DFT results

Within PET-MAD-S 1.6 (machine-learned potential), Mo6N in P-31m is found to have a cell volume V (7 atoms) of 101.2 Å³. Within r2SCAN+rVV10, ZrTeSe in P3̄m1, #164 is found to have a cell volume V (Z = 4) of 340.3 Å³. the copper titanium telluride Cu₄TiTe₄ in R3m, #160 was studied in DFT-r2SCAN, where its cell volume V (hexagonal axes, 27 atoms) equals 634.8 Å³. Within DFT-PBEsol, Co8Fe4GaSi3 in Pm-3m is found to have a cell volume V of 172.9 Å³, a number of formula units Z of 1 and a volume per atom of 10.80 Å³.